Simulation summary

formula & space group & system & functional & adsorption energy of COOH by BEEF-vdW [eV] & adsorption energy of HCOO by BEEF-vdW [eV] & adsorption energy of COOH less that of HCOO by BEEF-vdW [eV] \\
\hline
rhombohedral CoAu$_{3}$Sb$_{8}$ & R-3, rhombohedral & (10-11) facet, slab: large & BEEF-vdW, on RPBE's structures & -0.36 & -0.78 & 0.43 \\